| Compound | Space group | Theory | Result |
|---|---|---|---|
| monoclinic Ge2SSe3 | C2 | PBEsol | cell volume V 623.9 Å³; number of formula units Z 4 |
| Ba3Er2P4S16 | Pbcn | PBE+D3 | cell volume V 2405 Å³; number of atoms in the cell 100; volume per atom 24.05 Å³ |
| hexagonal Ga2TeSe | P6_3mc | r2SCAN+D4 | cell volume V (8 atoms) 220.2 Å³ |
| B2NP | C2/m | rev-vdW-DF2 | cell volume V (Z = 4) 195.1 Å³ |
| triclinic C7H3ClN2O2 | P-1 | HSE06+D3 | cell volume V 380.2 Å³; number of atoms in the cell 30 |
| tetragonal LuPO4 | I4_1/a | HSE06 | cell volume V 251.6 Å³; number of formula units Z 4 |
| orthorhombic MnCoAlB2 | Amm2 | SevenNet-l3i5 (machine-learned potential) | cell volume V 90.94 Å³; number of atoms in the cell 10 |
| monoclinic Ba2Bi3SbO8 | Cm | MACE-MPA-0+D3(BJ) (machine-learned potential) | cell volume V (28 atoms) 597.6 Å³; volume per atom 21.34 Å³ |
| monoclinic Sn3Si3N8 | Pm | PET-OMat-S (machine-learned potential) | cell volume V (14 atoms) 190.1 Å³ |
| rhombohedral Sc4Pt3Ga | R-3m | r²SCAN | cell volume V (hexagonal axes, Z = 3) 432.2 Å³; volume per atom 18.01 Å³ |
| hexagonal ZrPdGe | P-6m2 | PET-OMAD-S (machine-learned potential) | cell volume V 50.80 Å³; number of atoms in the cell 3; volume per atom 16.93 Å³ |
| monoclinic VP2O7 | P2_1 | r2SCAN+U | cell volume V (Z = 2) 251.6 Å³; volume per atom 12.58 Å³ |